Calculated properties

Within HISS, W2Ru4IrPt [No. 5] (atomic ordering with Amm2 symmetry) is found to have a density of states within about 0.4 eV of the Fermi level of 0.267 states/eV per atom.